DFT results

tetragonal Sr3Cu2O4Cl2 (#139) by r²SCAN -> 11 component of the elastic stiffness tensor in Voigt notation 186 GPa, 12 component of the elastic stiffness tensor in Voigt notation 86.8 GPa, 13 component of the elastic stiffness tensor in Voigt notation 33.9 GPa, 33 component of the elastic stiffness tensor in Voigt notation 67.2 GPa, 44 component of the elastic stiffness tensor in Voigt notation 37.2 GPa, 66 component of the elastic stiffness tensor in Voigt notation 84.8 GPa
monoclinic Ba6Y2Co4O15 (#13) by r2SCAN+U -> 46 component of the elastic stiffness tensor in Voigt notation 2.9 GPa
monoclinic Gd3Pd7P4 (#12) by r²SCAN -> 44 component of the elastic stiffness tensor in Voigt notation 64.4 GPa, 55 component of the elastic stiffness tensor in Voigt notation 50.1 GPa, 66 component of the elastic stiffness tensor in Voigt notation 60.8 GPa, 15 component of the elastic stiffness tensor in Voigt notation -6.4 GPa, 25 component of the elastic stiffness tensor in Voigt notation -3.2 GPa, 35 component of the elastic stiffness tensor in Voigt notation 5.9 GPa
ScPdIn2 (Cmcm) by r²SCAN -> 11 component of the elastic stiffness tensor in Voigt notation 139 GPa, 12 component of the elastic stiffness tensor in Voigt notation 65.1 GPa, 13 component of the elastic stiffness tensor in Voigt notation 95.5 GPa, 22 component of the elastic stiffness tensor in Voigt notation 153 GPa, 23 component of the elastic stiffness tensor in Voigt notation 73.3 GPa, 33 component of the elastic stiffness tensor in Voigt notation 118 GPa
monoclinic ordered Cd0.5Zn0.5O (#8) by r²SCAN -> 46 component of the elastic stiffness tensor in Voigt notation -1.8 GPa
triclinic CsSnSe3 (#2) by r2SCAN+rVV10 -> 45 component of the elastic stiffness tensor in Voigt notation 3.3 GPa, 46 component of the elastic stiffness tensor in Voigt notation -0.5 GPa, 56 component of the elastic stiffness tensor in Voigt notation 1.2 GPa
monoclinic BaMg3Zn (#11) by r²SCAN (remark: elastically unstable) -> 44 component of the elastic stiffness tensor in Voigt notation 17.7 GPa, 55 component of the elastic stiffness tensor in Voigt notation 8.9 GPa, 66 component of the elastic stiffness tensor in Voigt notation 3.5 GPa, 15 component of the elastic stiffness tensor in Voigt notation 1.3 GPa, 25 component of the elastic stiffness tensor in Voigt notation 1.6 GPa, 35 component of the elastic stiffness tensor in Voigt notation -1.1 GPa
BaPt3 (R-3m) by r²SCAN -> 11 component of the elastic stiffness tensor in Voigt notation 268 GPa, 12 component of the elastic stiffness tensor in Voigt notation 82.6 GPa, 13 component of the elastic stiffness tensor in Voigt notation 8.3 GPa, 33 component of the elastic stiffness tensor in Voigt notation 133 GPa, 44 component of the elastic stiffness tensor in Voigt notation 4.4 GPa, 14 component of the elastic stiffness tensor in Voigt notation 3.4 GPa
triclinic NaNd(SO4)2 (#2) by r²SCAN -> 24 component of the elastic stiffness tensor in Voigt notation 3.0 GPa, 25 component of the elastic stiffness tensor in Voigt notation 0.2 GPa, 26 component of the elastic stiffness tensor in Voigt notation 7.0 GPa, 34 component of the elastic stiffness tensor in Voigt notation 8.8 GPa, 35 component of the elastic stiffness tensor in Voigt notation -5.3 GPa, 36 component of the elastic stiffness tensor in Voigt notation 9.0 GPa
CdSe2O5 (C2/c) by r²SCAN -> 44 component of the elastic stiffness tensor in Voigt notation 7.4 GPa, 55 component of the elastic stiffness tensor in Voigt notation 8.9 GPa, 66 component of the elastic stiffness tensor in Voigt notation 30.5 GPa, 15 component of the elastic stiffness tensor in Voigt notation 1.1 GPa, 25 component of the elastic stiffness tensor in Voigt notation 0.8 GPa, 35 component of the elastic stiffness tensor in Voigt notation -0.2 GPa
K3(HF)2(HSO4)(SO4) (C2) by r²SCAN -> 44 component of the elastic stiffness tensor in Voigt notation 14.6 GPa, 55 component of the elastic stiffness tensor in Voigt notation 8.8 GPa, 66 component of the elastic stiffness tensor in Voigt notation 13.8 GPa, 15 component of the elastic stiffness tensor in Voigt notation 1.1 GPa, 25 component of the elastic stiffness tensor in Voigt notation -2.1 GPa, 35 component of the elastic stiffness tensor in Voigt notation -1.3 GPa
NiSb2F8 (C2/c) by r2SCAN+U -> 44 component of the elastic stiffness tensor in Voigt notation 2.3 GPa, 55 component of the elastic stiffness tensor in Voigt notation 10.1 GPa, 66 component of the elastic stiffness tensor in Voigt notation 20.9 GPa, 15 component of the elastic stiffness tensor in Voigt notation 0.6 GPa, 25 component of the elastic stiffness tensor in Voigt notation -1.9 GPa, 35 component of the elastic stiffness tensor in Voigt notation 0.3 GPa
IrCu5 (C2/m) by r²SCAN -> 44 component of the elastic stiffness tensor in Voigt notation 44.7 GPa, 55 component of the elastic stiffness tensor in Voigt notation 91.6 GPa, 66 component of the elastic stiffness tensor in Voigt notation 103 GPa, 15 component of the elastic stiffness tensor in Voigt notation -30.5 GPa, 25 component of the elastic stiffness tensor in Voigt notation 11.5 GPa, 35 component of the elastic stiffness tensor in Voigt notation 15.0 GPa
cubic Y6Mg23Ge (#225) by r²SCAN -> 11 component of the elastic stiffness tensor in Voigt notation 60.9 GPa, 12 component of the elastic stiffness tensor in Voigt notation 35.9 GPa, 44 component of the elastic stiffness tensor in Voigt notation 37.8 GPa
triclinic Ag2CuPO4 (#1) by r²SCAN -> 11 component of the elastic stiffness tensor in Voigt notation 117 GPa, 12 component of the elastic stiffness tensor in Voigt notation 76.8 GPa, 13 component of the elastic stiffness tensor in Voigt notation 70.0 GPa, 22 component of the elastic stiffness tensor in Voigt notation 111 GPa, 23 component of the elastic stiffness tensor in Voigt notation 71.0 GPa, 33 component of the elastic stiffness tensor in Voigt notation 93.8 GPa
rhombohedral Ta2Nb5Ni6 (#166) by r²SCAN -> 11 component of the elastic stiffness tensor in Voigt notation 359 GPa, 12 component of the elastic stiffness tensor in Voigt notation 148 GPa, 13 component of the elastic stiffness tensor in Voigt notation 143 GPa, 33 component of the elastic stiffness tensor in Voigt notation 366 GPa, 44 component of the elastic stiffness tensor in Voigt notation 77.8 GPa, 14 component of the elastic stiffness tensor in Voigt notation 2.7 GPa
La2Rh4PtSb3 (P-4m2) by r²SCAN -> 11 component of the elastic stiffness tensor in Voigt notation 145 GPa, 12 component of the elastic stiffness tensor in Voigt notation 95.6 GPa, 13 component of the elastic stiffness tensor in Voigt notation 133 GPa, 33 component of the elastic stiffness tensor in Voigt notation 133 GPa, 44 component of the elastic stiffness tensor in Voigt notation 30.6 GPa, 66 component of the elastic stiffness tensor in Voigt notation 41.7 GPa
monoclinic Mn4SiO4(TeO3)Br2 (#11) by r2SCAN+U+rVV10 -> 46 component of the elastic stiffness tensor in Voigt notation 1.9 GPa
cubic MgHfRhPt (#216) by r²SCAN (remark: elastically unstable) -> 11 component of the elastic stiffness tensor in Voigt notation 126 GPa, 12 component of the elastic stiffness tensor in Voigt notation 193 GPa, 44 component of the elastic stiffness tensor in Voigt notation 76.8 GPa
triclinic CaGeO3 (#2) by r²SCAN -> 44 component of the elastic stiffness tensor in Voigt notation 24.8 GPa, 55 component of the elastic stiffness tensor in Voigt notation 37.9 GPa, 66 component of the elastic stiffness tensor in Voigt notation 38.0 GPa, 14 component of the elastic stiffness tensor in Voigt notation -2.6 GPa, 15 component of the elastic stiffness tensor in Voigt notation 2.1 GPa, 16 component of the elastic stiffness tensor in Voigt notation -10.8 GPa
triclinic C6H8Cu2I2N2 (#2) by r2SCAN+rVV10 -> 45 component of the elastic stiffness tensor in Voigt notation 4.0 GPa, 46 component of the elastic stiffness tensor in Voigt notation 0.3 GPa, 56 component of the elastic stiffness tensor in Voigt notation 0.1 GPa
Ho2CoGe2 (C2/m) by r²SCAN -> 46 component of the elastic stiffness tensor in Voigt notation 2.1 GPa
tetragonal LaRh2GeBi (#129) by r²SCAN -> 11 component of the elastic stiffness tensor in Voigt notation 177 GPa, 12 component of the elastic stiffness tensor in Voigt notation 74.7 GPa, 13 component of the elastic stiffness tensor in Voigt notation 99.0 GPa, 33 component of the elastic stiffness tensor in Voigt notation 166 GPa, 44 component of the elastic stiffness tensor in Voigt notation 44.2 GPa, 66 component of the elastic stiffness tensor in Voigt notation 20.6 GPa
orthorhombic ScNiIr (#74) by r²SCAN -> 11 component of the elastic stiffness tensor in Voigt notation 292 GPa, 12 component of the elastic stiffness tensor in Voigt notation 128 GPa, 13 component of the elastic stiffness tensor in Voigt notation 160 GPa, 22 component of the elastic stiffness tensor in Voigt notation 344 GPa, 23 component of the elastic stiffness tensor in Voigt notation 152 GPa, 33 component of the elastic stiffness tensor in Voigt notation 269 GPa